DFT results

SnSO4(001) (P-1), O-terminated, with Sn beneath / r2SCAN+rVV10 / perpendicular relaxation of the outermost oxygen atoms away from the slab's central plane: -0.04 Å